triclinic CuWO4 by r2SCAN -> electric field gradient V_zz at Cu -16.1 ×10²¹ V/m², Cu quadrupolar asymmetry parameter η_Q 0.07, unsigned quadrupole coupling constant (QCC) of Cu 85.6 MHz, highest Cu NQR frequency 42.8 MHz, electric field gradient V_zz at W 21.1 ×10²¹ V/m², W quadrupolar asymmetry parameter η_Q 0.38
NaAg5F8 [C2] by r2SCAN -> electric field gradient V_zz at Na -0.75 ×10²¹ V/m², Na quadrupolar asymmetry parameter η_Q 0.16, unsigned quadrupole coupling constant (QCC) of Na 1.90 MHz, highest Na NQR frequency 0.953 MHz
WNiPd4 [C2/c] by r2SCAN -> electric field gradient V_zz at W 8.18 ×10²¹ V/m², W quadrupolar asymmetry parameter η_Q 0.34, electric field gradient V_zz at Ni 4.05 ×10²¹ V/m², Ni quadrupolar asymmetry parameter η_Q 0.18, unsigned quadrupole coupling constant (QCC) of Ni 15.9 MHz, highest Ni NQR frequency 7.97 MHz
CrNi5Rh2 [Pbam] by r2SCAN -> electric field gradient V_zz at Cr 2.12 ×10²¹ V/m², Cr quadrupolar asymmetry parameter η_Q 0.03, unsigned quadrupole coupling constant (QCC) of Cr 7.67 MHz, highest Cr NQR frequency 3.84 MHz, electric field gradient V_zz at Rh -3.21 ×10²¹ V/m², Rh quadrupolar asymmetry parameter η_Q 0.06